Laboratory data

- NiSb (NiAs type, P63/mmc, Z = 2): volume of the conventional unit cell (experimental) 67.92 Å³
- Tl3Tm (ordered Cu3Au type, Pm-3m, Z = 1): volume of the conventional unit cell (experimental) 100.9 Å³